Simulation summary

With r2SCAN+U, we obtain for Ba2CoInO5 [Imma] (element: O) a mean binding energy of oxygen in the interstices of -0.17 eV/atom, a volumetric strain ΔV/V_0 due to filling with O of -0.2 % and a number of O atoms inserted per formula unit of 0.5.